Computed values

ordered SrAl1.5Ga0.5Se4 (No. 6), using the Ba2Al3GaSe8 cell parameters by vdW-DF-C09 => electron effective mass 0.22 m₀